Simulation summary

Q: What does r²SCAN+rVV10 give for the WSi2(001)/α-W(110) interface, fit 3?
A: The work of separation (WoS) is 5.07 J m⁻², the shortest nearest-neighbor distance across the interface is 2.45 Å and the Φ(WSi2) − Φ(W) is -0.341 eV.

Q: What does r²SCAN+rVV10 give for P-4m2 InGaSb2(100) [zincblende (110)] on I-42m Cu2HgGeS4(110)?
A: The work of separation (WoS) is 0.87 J m⁻², the shortest nearest-neighbor distance across the interface is 2.45 Å and the interfacial dipole is -1.15 eV.

Task: estimate the r²SCAN+rVV10 result for the PbZrO3(011)/ZnCl2(100) interface.
Answer: work of separation (WoS) 0.924 J m⁻², shortest nearest-neighbor distance across the interface 1.88 Å and interfacial dipole -1.17 eV

Task: estimate the r²SCAN+rVV10 result for the RbF(100)/Ge(100) interface, fit 2.
Answer: work of separation (WoS) 0.326 J m⁻², shortest nearest-neighbor distance across the interface 1.91 Å and interfacial dipole -2.03 eV

Task: estimate the r²SCAN+rVV10 result for the PdHg(110)/Ru(10-10) interface.
Answer: work of separation (WoS) 3.00 J m⁻², shortest nearest-neighbor distance across the interface 2.50 Å and Φ(PdHg) − Φ(Ru) -0.385 eV

Task: estimate the r²SCAN+rVV10 result for I4/mmm In(110) on P21/m MoTe2(001).
Answer: work of separation (WoS) 0.499 J m⁻², shortest nearest-neighbor distance across the interface 3.06 Å and Φ(In) − Φ(MoTe2) -0.642 eV

Task: estimate the r²SCAN+rVV10 result for the Pd(110)/Gd2O3(110) interface (remark: this method failed a lab check: work of separation).
Answer: work of separation (WoS) 1.91 J m⁻²

Task: estimate the r²SCAN+rVV10 result for I-42d AgGaS2(101) on Fm-3m MgO(100).
Answer: work of separation (WoS) 0.662 J m⁻², shortest nearest-neighbor distance across the interface 1.96 Å and interfacial dipole 2.67 eV

Task: estimate the r²SCAN+rVV10 result for P63mc ZnO(10-10) on Fm-3m ZrO2(111).
Answer: work of separation (WoS) 1.33 J m⁻², shortest nearest-neighbor distance across the interface 1.95 Å and interfacial dipole -0.26 eV

Task: estimate the r²SCAN+rVV10 result for P63/mmc Hf(0001) on P63/mmc Mg(0001), fit 2.
Answer: work of separation (WoS) 2.39 J m⁻², shortest nearest-neighbor distance across the interface 2.94 Å and Φ(Hf) − Φ(Mg) 0.792 eV

Q: What does r²SCAN+rVV10 give for the NdS2(100)/Ag2SeO4(011) interface?
A: The work of separation (WoS) is 0.969 J m⁻², the shortest nearest-neighbor distance across the interface is 2.38 Å and the interfacial dipole is 0.464 eV.

Q: What does r²SCAN+rVV10 give for the PtSi(100)/BaPbO3(110) interface (remark: this method failed a lab check: work of separation)?
A: The work of separation (WoS) is 3.26 J m⁻².

Task: estimate the r²SCAN+rVV10 result for the Na(100)/ZrN(100) interface.
Answer: work of separation (WoS) 0.557 J m⁻², shortest nearest-neighbor distance across the interface 2.51 Å and Φ(Na) − Φ(ZrN) 0.534 eV

Q: What does r²SCAN+rVV10 give for the SnO2(100)/NbBO4(110) interface?
A: The work of separation (WoS) is 1.77 J m⁻², the shortest nearest-neighbor distance across the interface is 1.97 Å and the interfacial dipole is 0.22 eV.

Q: What does r²SCAN+rVV10 give for the Bi2Se3(0001)/GaAs(110) interface, fit 3?
A: The work of separation (WoS) is 0.219 J m⁻², the shortest nearest-neighbor distance across the interface is 3.32 Å and the interfacial dipole is 0.113 eV.

Task: estimate the r²SCAN+rVV10 result for the Nb(110)/Ir2Si(001) interface.
Answer: work of separation (WoS) 5.07 J m⁻², shortest nearest-neighbor distance across the interface 2.54 Å and Φ(Nb) − Φ(Ir2Si) -0.50 eV

Task: estimate the r²SCAN+rVV10 result for the Ti3AlN(110)/perovskite CaSnO3(001) interface (remark: this method failed a lab check: work of separation).
Answer: work of separation (WoS) 4.55 J m⁻²

Q: What does r²SCAN+rVV10 give for the GeSb2Te4(0001)/Ag2ZnSnS4(110) interface?
A: The work of separation (WoS) is 0.32 J m⁻², the shortest nearest-neighbor distance across the interface is 2.96 Å and the interfacial dipole is -0.90 eV.

Q: What does r²SCAN+rVV10 give for P63/mmc PdTe(10-10) on P63/mmc PtSn(10-10)?
A: The work of separation (WoS) is 1.78 J m⁻², the shortest nearest-neighbor distance across the interface is 2.76 Å and the Φ(PdTe) − Φ(PtSn) is 0.40 eV.

Q: What does r²SCAN+rVV10 give for the BaSnF6(10-10)/GeAsSe(001) interface?
A: The work of separation (WoS) is 0.176 J m⁻², the shortest nearest-neighbor distance across the interface is 2.99 Å and the interfacial dipole is 0.0658 eV.

Task: estimate the r²SCAN+rVV10 result for Cd(0001) on top of ZrSiO4(100) (remark: this method failed a lab check: a work of adhesion's change between two substrates).
Answer: interfacial cleavage energy 0.49 J m⁻², effective work of adhesion min(W_sep, 2γ_metal) 0.49 J m⁻² and θc 86 °

Task: estimate the r²SCAN+rVV10 result for the PaAs(100)/Ti5Si4(001) interface.
Answer: work of separation (WoS) 2.25 J m⁻², shortest nearest-neighbor distance across the interface 2.41 Å and Φ(PaAs) − Φ(Ti5Si4) -0.303 eV

Task: estimate the r²SCAN+rVV10 result for Ti(0001) on CaF2(110) (fluorite structure) (remark: this method failed a lab check: a work of adhesion's change between two substrates).
Answer: interfacial cleavage energy 0.940 J m⁻², effective work of adhesion min(W_sep, 2γ_metal) 0.935 J m⁻² and θc 128 °

Task: estimate the r²SCAN+rVV10 result for the tetragonal MoO2(100)/Mg2NF(100) interface (remark: this method failed a lab check: work of separation).
Answer: work of separation (WoS) 1.14 J m⁻²

Q: What does r²SCAN+rVV10 give for the WS2 homobilayer (remark: this method failed a lab check: work of separation)?
A: The reversible work of separation per unit interface area is 0.346 J m⁻².

Q: What does r²SCAN+rVV10 give for R-3c RhF3(01-12) on I4122 CdAs2(100), fit 2?
A: The work of separation (WoS) is 1.68 J m⁻², the shortest nearest-neighbor distance across the interface is 2.24 Å and the interfacial dipole is 3.71 eV.

Q: What does r²SCAN+rVV10 give for Pnma SrNbO3(010) on Fm-3m Al(100)?
A: The work of separation (WoS) is 1.93 J m⁻², the shortest nearest-neighbor distance across the interface is 1.93 Å and the Φ(SrNbO3) − Φ(Al) is -2.43 eV.

Task: estimate the r²SCAN+rVV10 result for the ZnGeAs2(110)/AlInAs2(112) [zincblende (110)] interface, fit 2.
Answer: interfacial separation energy per unit area 1.58 J m⁻², distance between the closest film and substrate atoms 2.43 Å and interfacial dipole 0.18 eV

Task: estimate the r²SCAN+rVV10 result for Fm-3m Ag(110) on I-43d Bi4Si3O12(110) (remark: this method failed a lab check: work of separation).
Answer: work of separation (WoS) 0.745 J m⁻²

Task: estimate the r²SCAN+rVV10 result for the SrTiO3(100)/CuBSe2(101) interface.
Answer: work of separation (WoS) 0.715 J m⁻², shortest nearest-neighbor distance across the interface 1.95 Å and interfacial dipole -0.552 eV

Task: estimate the r²SCAN+rVV10 result for the NaF(100)/OsAl2(001) interface.
Answer: work of separation (WoS) 1.01 J m⁻², shortest nearest-neighbor distance across the interface 2.13 Å and interfacial dipole -4.11 eV

Q: What does r²SCAN+rVV10 give for the Ta2Ni(101)/InGaAs2(100) [zincblende (110)] interface (remark: this method failed a lab check: work of separation)?
A: The work of separation (WoS) is 3.04 J m⁻².